DFT results

| Crystal | Space group | Case | Theory | V/N [Å³/atom] |
|---|---|---|---|---|
| Cr₂WV₂ | Cmcm | - | r2SCAN | 13.1 |
| Sr2Ag2AsPO8 | Amm2 | +1% uniaxial strain along [010] | r2SCAN | 14.7 |